Simulation summary

formula	space group	theory	result
monoclinic Sm2Ti2O7	-	DFT (r2SCAN)	largest longitudinal piezoelectric stress coefficient 1.89 C/m²; largest longitudinal piezoelectric strain coefficient 7.3 pC/N; largest longitudinal piezoelectric voltage coefficient 24.8 mV m/N; largest piezoelectric shear coefficient 7.3 pC/N; hydrostatic piezoelectric coefficient 6.2 pC/N; largest coupling of a longitudinal thickness vibration 4.2 %
YMoSbO6	Pca2_1, No. 29	DFT (PBEsol)	largest longitudinal piezoelectric stress coefficient 1.17 C/m²; largest longitudinal piezoelectric strain coefficient 14.3 pC/N; largest longitudinal piezoelectric voltage coefficient 56.2 mV m/N; largest piezoelectric shear coefficient 25.3 pC/N; hydrostatic piezoelectric coefficient 8.4 pC/N; largest coupling of a longitudinal thickness vibration 4.8 %
Rb2Na3Nb5O15	R3c	r2SCAN+rVV10	largest longitudinal piezoelectric stress coefficient 7.33 C/m²; hydrostatic piezoelectric coefficient 18.6 pC/N; largest coupling of a longitudinal thickness vibration 52.0 %; least principal strain coefficient in a field along the polar axis 2.6 pC/N; largest coupling of a shear thickness vibration 85.3 %; largest transverse coefficient e31,f of a clamped film 14.65 C/m²
Li5Nb5W3O24	R3	DFT (r2SCAN)	largest longitudinal piezoelectric stress coefficient 5.32 C/m²; largest longitudinal piezoelectric strain coefficient 51.5 pC/N; largest longitudinal piezoelectric voltage coefficient 81.7 mV m/N; largest piezoelectric shear coefficient 103.1 pC/N; hydrostatic piezoelectric coefficient 9.9 pC/N; largest coupling of a longitudinal thickness vibration 36.5 %